| Crystal | Space group | Theory | Remark | Result |
|---|---|---|---|---|
| Rb2PO3 | C2/m | r²SCAN+rVV10 | - | unit cell volume 469.2 Å³; number of formula units Z 4; volume per atom 19.55 Å³ |
| Hf4CrN5 | R-3m | BEEF-vdW | - | unit cell volume (hexagonal axes, Z = 3) 333.7 Å³; volume per atom 11.12 Å³ |
| YRu₂AlSi | I4mm | AM05 | - | unit cell volume 169.7 Å³; number of atoms in the cell 10; volume per atom 16.97 Å³ |
| Dy₃Co₃Cu | Cmcm | DFT-r2SCAN | - | unit cell volume (Z = 4) 513.5 Å³ |
| Sr₂InTaO₆ | Fm-3m | DFT-PBEsol | - | unit cell volume 541.2 Å³; number of atoms in the cell 40 |
| Ga2S2Te | I41md | DFT-r2SCAN | - | unit cell volume (20 atoms) 521.3 Å³; volume per atom 26.06 Å³ |
| monoclinic copper germanium sulphide | Cc | DFT-HSE06 | - | unit cell volume 446.8 Å³; number of atoms in the cell 24; volume per atom 18.62 Å³ |
| Rb₂Pb₂S₃ | C2/c | r²SCAN+rVV10 | - | unit cell volume 893.5 Å³; number of formula units Z 4 |
| WC-type molybdenum mononitride | - | DFT-PBE | - | unit cell volume 20.30 Å³; number of atoms in the cell 2 |
| BaCrP2O7 | P-1 | SevenNet-0 (machine-learned potential) | - | unit cell volume (Z = 2) 302.6 Å³ |
| RbKPdBr3Cl | Pm | PET-MAD-S 1.6 (machine-learned potential) | - | unit cell volume 240.1 Å³; number of atoms in the cell 7 |
| Hf₃MoC₄ | Cmmm | SOGGA | - | unit cell volume 184.1 Å³; number of formula units Z 2 |
| disilver sulfide | Cmcm | DFT-r2SCAN | - | unit cell volume 245.2 Å³; number of atoms in the cell 12 |
| ScAlP2 | Pmm2 | r²SCAN+rVV10 | - | unit cell volume 1569 Å³; number of atoms in the cell 80 |
| CrMoN2 | P3m1 | DFT-PBE | - | unit cell volume (16 atoms) 147.5 Å³ |
| TaNbTe₈ | P422 | DFT (LDA) | - | unit cell volume (10 atoms) 286.1 Å³ |
| Be₂SnSiAs₄ | I-4 | DFT-PBEsol | - | unit cell volume 324.4 Å³; number of atoms in the cell 16 |
| GaAlAs₂ | Cm | PET-OMAD-S (machine-learned potential) | - | unit cell volume (8 atoms) 182.6 Å³ |
| Ta₃Fe | P4/mmm | EAM (force field) | doubtful: it relaxed to a cell whose proportions differ from the given one's by over 8% | unit cell volume 63.74 Å³; number of atoms in the cell 4; volume per atom 15.94 Å³ |
| SnHgBe₂Te₄ | P3m1 | PET-MAD-S 1.6 (machine-learned potential) | - | unit cell volume (8 atoms) 239.1 Å³ |
| TiTe2 | R-3m | r²SCAN+rVV10 | - | unit cell volume (hexagonal axes, 9 atoms) 254.3 Å³ |
| KAgF₂ | Pmma | vdW-DF3-opt2 | - | unit cell volume (8 atoms) 131.1 Å³; volume per atom 16.39 Å³ |
| NdAuPb | P63/mmc | DFT-PBEsol | - | unit cell volume 148.6 Å³; number of formula units Z 2 |
| K₂CuIO₆ | P-3m1 | DFT-r2SCAN | - | unit cell volume (10 atoms) 155.0 Å³ |
| Ge₂N₂S | Cmc2₁ | DFT-HSE06 | - | unit cell volume 316.8 Å³; number of atoms in the cell 20 |
| Gd₂Pt₁₂B₅ | P1 | DFT-r2SCAN | - | unit cell volume 279.3 Å³; number of formula units Z 1 |
| Sr₂In₆Ga | P-3m1 | DFT-PBEsol | - | unit cell volume (9 atoms) 238.4 Å³; volume per atom 26.49 Å³ |
| alpha-dimagnesium diphosphate | P2₁/c | DFT-r2SCAN | - | unit cell volume (44 atoms) 478.7 Å³; volume per atom 10.88 Å³ |
| Sr₂HfRuO₆ | P4/mmm | MACE-MPA-0 (machine-learned potential) | - | unit cell volume (10 atoms) 134.6 Å³ |
| elemental tin | C2/m | DFT-r2SCAN | - | unit cell volume 819.6 Å³; number of atoms in the cell 24 |
| Al₂SiSe | R-3m | DFT-HSE06 | - | unit cell volume (hexagonal axes) 219.6 Å³; number of formula units Z 3 |
| CoSnGe | F-43m | DFT-r2SCAN | - | unit cell volume (12 atoms) 204.5 Å³; volume per atom 17.04 Å³ |